DFT results

formula & symmetry & case & functional & result \\
\hline
YbNi4Tl & F-43m, #216 & - & r2SCAN & energy above the ground-state hull 24 meV atom⁻¹; cohesive energy per atom 3.96 eV atom⁻¹; DOS at the Fermi level 0.81 per eV per atom; bare Sommerfeld coefficient 11.40 mJ/(mol K²); theoretical density 11.91 g cm⁻³; DFT+SOC formation energy -0.205 eV atom⁻¹ \\
Hf2VS2Se4 & Cm, #8 & +1% (001) biaxial strain & PBEsol+DMFT & electronic specific heat coefficient 57.357 mJ/(mol K²) \\
La2Zn3Ge6 & Cmcm & - & r2SCAN, harmonic & harmonic vibrational entropy at 298 K from r2SCAN 409 J/(mol K); highest Γ-point phonon frequency without LO-TO splitting (r2SCAN) 246 cm-1; frequency of the most unstable phonon mode from r2SCAN (negative, or 0 if all modes are stable) 0 cm-1; minimum optical phonon frequency at q = 0 (r2SCAN, imaginary given as negative) 60 cm-1; first moment of the normalized r2SCAN phonon density of states 140 cm-1; ZPVE (r²SCAN) 26.0 meV atom⁻¹ \\
Y4CNSe2 & P2/m, #10 & - & r2SCAN & energy above the ground-state hull 29 meV atom⁻¹; cohesive energy per atom 5.94 eV atom⁻¹; DOS at the Fermi level 0.25 per eV per atom; bare Sommerfeld coefficient 4.80 mJ/(mol K²); theoretical density 5.75 g cm⁻³ \\
CaMgNi10 & Pmmm, #47 & - & r2SCAN & energy above the ground-state hull 58 meV atom⁻¹; cohesive energy per atom 4.22 eV atom⁻¹; DOS at the Fermi level 0.89 per eV per atom; bare Sommerfeld coefficient 25.2 mJ/(mol K²); theoretical density 6.98 g cm⁻³ \\
ScNbCo4 & F-43m & -1% biaxial strain in the (110) plane & PBEsol+DMFT & electronic specific heat coefficient 23.976 mJ/(mol K²) \\
NpAm6O12 & R-3, #148 & - & r2SCAN & Cv(50 K) 95 J/(mol K); Cv(100 K) 203 J/(mol K); Cv(200 K) 346 J/(mol K); Cv(298 K) 407 J/(mol K); Cv(600 K) 454 J/(mol K); Cv(1000 K) 467 J/(mol K) \\
L12 PtNi3 & Pm-3m, #221 & -1% (110) biaxial strain & PBEsol+DMFT & electronic specific heat coefficient 39.664 mJ/(mol K²) \\
NiZn15 & P-6m2, #187 & - & r2SCAN & energy above the ground-state hull 18 meV atom⁻¹; cohesive energy per atom 1.72 eV atom⁻¹; DOS at the Fermi level 0.16 per eV per atom; bare Sommerfeld coefficient 6.1 mJ/(mol K²); theoretical density 7.92 g cm⁻³ \\
MnFe4Si3 & Amm2 & - & PBEsol, harmonic, at constant volume & harmonic Cv(298 K) from PBEsol 172.0 J/(mol K) \\
AgTiSnS4 & Imma, #74 & - & PBEsol+DMFT & electronic specific heat coefficient 9.835 mJ/(mol K²) \\
Ni5ZnAl2 & I4/mmm, #139 & - & r2SCAN & energy above the ground-state hull 54 meV atom⁻¹; cohesive energy per atom 4.39 eV atom⁻¹; DOS at the Fermi level 0.54 per eV per atom; bare Sommerfeld coefficient 10.16 mJ/(mol K²); theoretical density 7.57 g cm⁻³ \\